DFT results

Task: estimate the rVV10 result for the IrMnCaGe₂ (100) surface (No. 119) (4.0 Å thick layer).
Answer: magnetic moment per atom 0.76 μB per atom

Q: What does LDA+SOC give for ReSnS₄ (No. 12)?
A: The magnetic moment per atom is 0.05 μB per atom.